PBEsol predicts that Hf3TiCN3 (Pmmm, no. 47) has a ΔHf of -1.7 eV atom⁻¹. LDA gives CrNbO3 (R-3c, no. 167) (remark: doubtful: it includes the strain energy of another functional's geometry) a ΔHf of -2.3 eV atom⁻¹. r2SCAN predicts that Mo2IrNi (P4/mmm, no. 123) has a ΔHf of -0.1 eV atom⁻¹. RPA@r2SCAN predicts that LiZrIrGe (F-43m, no. 216) has a ΔHf of -0.8 eV atom⁻¹. r2SCAN+U predicts that CsMnPO3F3 (C222_1, no. 20) has a ΔHf of -2.7 eV atom⁻¹. r2SCAN predicts that Ti3B (Pmn2_1, no. 31) has a ΔHf of -0.4 eV atom⁻¹. r2SCAN gives RbCrSe2O8 (P-3) a ΔHf of -1.3 eV atom⁻¹. r2SCAN gives NiRu2Pt (Pmma, no. 51) a ΔHf of 0.0 eV atom⁻¹.